When Ho$_{4}$O$_{4}$S$_{3}$ (Amm2) is calculated with r2SCAN+rVV10, the splitting between the lowest and next conduction bands at the conduction band minimum is 1.51 eV, the minimum VB1–VB2 splitting over states near the VBM is 0.49 eV, the hole effective mass in the lightest direction is 0.42 mₑ, the effective hole mass m$_{h}$* along the direction of largest mass is 2.99 mₑ, the energy separation between the VBM and the opposite-spin valence band edge is 0.00 eV and the energy separation between the highest and second-highest valence bands at the VBM k-point is 0.61 eV.
We ran DFT-r2SCAN on MgHgS$_{2}$ (P$\bar{4}$m2) and found that its splitting between the lowest and next conduction bands at the conduction band minimum is 2.71 eV, its minimum VB1–VB2 splitting over states near the VBM is 0.00 eV, its hole effective mass in the lightest direction is 0.92 mₑ, its effective hole mass m$_{h}$* along the direction of largest mass is 1.33 mₑ, its energy separation between the VBM and the opposite-spin valence band edge is 0.00 eV and its energy separation between the highest and second-highest valence bands at the VBM k-point is 0.00 eV.